Simulation summary

Compound & Symmetry & System & Theory & Remark & Result \\
\hline
AlC$_{2}$Nb & #187 & - & PBEsol & without LO-TO splitting & highest optical phonon frequency at Γ 594 1/cm \\
Li3Ag9Au4Te8 & C2 & - & r2SCAN+rVV10 & - & bulk modulus 43 GPa \\
Sb$_{4}$Se$_{3}$Te$_{3}$ & #8 & two-dimensional crystal, 1 layer & LDA & - & cleaving energy 0.27 J m-2 \\
Cu$_{3}$La$_{3}$Sb$_{4}$ & #220 & - & G0W0 from r2SCAN, before the exciton & - & computed fundamental gap from G0W0 without electron–hole interaction 0.61 eV \\